{"formula": "Zr5O2N", "sg": "C2/c", "xc": "r2SCAN meta-GGA", "electronic DOS at the Fermi energy [per eV per atom]": 0.43}
{"formula": "Cs4SrI6", "sg": "R-3c", "xc": "r²SCAN+rVV10", "atomic volume [Å³ per atom]": 50.9}
{"formula": "LaAsTe", "sg": "Pnma", "xc": "r²SCAN+rVV10", "rms displacement of La along the a axis at 298 K [angstrom]": 0.080, "b-axis RMS displacement of La at 298 K [angstrom]": 0.078, "rms displacement of La along c at 298 K [angstrom]": 0.089, "rms displacement of As along the a axis at 298 K [angstrom]": 0.096, "b-axis RMS displacement of As at 298 K [angstrom]": 0.093, "rms displacement of As along c at 298 K [angstrom]": 0.084}
{"formula": "Sr2ZnBiN", "sg": "P2_1/m", "case": "calculated at 300 K", "xc": "r²SCAN+rVV10", "a-axis lattice thermal conductivity [W m-1 K-1]": 2.1, "b-axis lattice thermal conductivity [W m-1 K-1]": 2.8, "lattice part of the thermal conductivity along c [W m-1 K-1]": 1.6}
{"formula": "AuScSnTe3", "sg": "P21/m", "case": "electrons", "xc": "r²SCAN with spin–orbit coupling", "remark": "The undoped crystal's own electrons and holes change the coefficient by 10 μV/K or more up to 10¹⁸ per cm³ at 300 K, up to 10¹⁹ at 600 K and up to 10²⁰ at 900 K, and the second set's often at heavier doping and lower temperature too. Those values, of which some even have their sign reversed, hang on the gap, and on giving electrons and holes the same relaxation time. r2SCAN usually makes a gap too narrow. HSE06 gives these bands a gap of 0.54 eV", "highest power factor normalised by the relaxation time at 300 K with a Seebeck coefficient of magnitude no less than 100 microvolts per K [×10¹⁰ W/(m K² s)]": 9.8}
{"formula": "Cs2CO3", "sg": "Pnma", "case": "electrons", "xc": "r²SCAN with spin–orbit coupling", "maximum S²σ/τ at 300 K [×10¹⁰ W/(m K² s)]": 3.2, "maximum S²σ/τ at 600 K [×10¹⁰ W/(m K² s)]": 8.8, "maximum S²σ/τ at 900 K [×10¹⁰ W/(m K² s)]": 15}
{"formula": "NaMnAs", "sg": "P4/nmm", "xc": "r2SCAN meta-GGA", "in-plane electron effective mass m*ab [m_e]": 1.3, "electron effective mass along [001] [m_e]": 1.6}
{"formula": "Rb2Ce2S5", "sg": "Cmce", "xc": "HSE06 hybrid DFT", "computed band gap [eV]": 1.46}
{"formula": "MgPd2As", "sg": "Pnma", "xc": "r2SCAN meta-GGA", "interband imaginary permittivity ε″ at 0.5 eV": 60, "interband imaginary permittivity ε″ at 0.75 eV": 32, "interband imaginary permittivity ε″ at 1 eV": 25, "interband imaginary permittivity ε″ at 1.25 eV": 23, "interband imaginary permittivity ε″ at 1.5 eV": 17, "interband imaginary permittivity ε″ at 2 eV": 14}
{"formula": "Na5H3F2", "sg": "C2/m", "xc": "PET-MAD-S 1.6 (machine-learned potential)", "remark": "without LO-TO splitting", "highest-frequency Γ mode without LO–TO splitting [cm-1]": 875}
{"formula": "Cu3VS3Te", "sg": "R3m", "xc": "SevenNet-l3i5 (machine-learned potential)", "elastic constant C44 [GPa]": 19.82, "VRH Poisson's ratio": 0.311, "longitudinal wave velocity of the polycrystalline aggregate [km/s]": 3.798, "transverse elastic wave velocity in the polycrystal [km/s]": 1.989, "Debye temperature (elastic) [K]": 238.8}
{"formula": "GaGeAsTe", "sg": "R3m", "case": "temperature: 300, bands: hse06, carriers: electrons, doping: 19", "xc": "AMSET without the carriers' screening of phonons (r²SCAN's bands fitted to HSE06's, with spin-orbit coupling)", "S (AMSET, ne = 10¹⁹ cm⁻³, T = 300 K) [uV/K]": -171, "n-type PF_max at 300 K calculated with AMSET [μW/(cm K²)]": 38.3, "n-type PF_max at 300 K (AMSET, best axis) [μW/(cm K²)]": 44.1, "n-type power factor anisotropy at 300 K (AMSET, best-axis peak over worst-axis value at the same doping)": 1.7, "peak n-type ZT at 300 K with an assumed lattice thermal conductivity": 0.44}